Computed values

tetragonal BiAc2HO [I-4m2] / DFT-r2SCAN / field gradient Vzz (Ac): -30.7 ×10²¹ V/m² / field gradient's asymmetry (Ac): 0.01 / field gradient Vzz (Bi): 13.0 ×10²¹ V/m² / field gradient's asymmetry (Bi): 0.00 / quadrupole coupling size (Bi): 133 MHz / highest NQR line (Bi): 22.2 MHz
amorphous Ta85Al15 oxide / r²SCAN+rVV10 (remark: a learned potential made the glass) / Cahill-Pohl minimum thermal conductivity at 300 K: 0.76 W/(m K) / Cahill-Pohl minimum thermal conductivity at high temperature: 0.82 W/(m K) / longitudinal speed of sound: 4.04 km/s / transverse speed of sound: 2.20 km/s
monoclinic Pd-Au compound PdAu5 [C2/m] / PET-OMat-S (machine-learned potential) / formation energy: -0.06 eV/atom
monoclinic potassium scandium neptunium sulfide K2ScNpS4 [P2/m] / r²SCAN+rVV10 / nearest neighbours (Sc–S): 2.63 Å / nearest neighbours (Np–S): 2.78 Å / nearest neighbours (K–S): 3.10 Å